Computed values

- Li3GaAs2 (space group Ibam): r2SCAN occupied As 4p band center relative to the valence band maximum -2.11 eV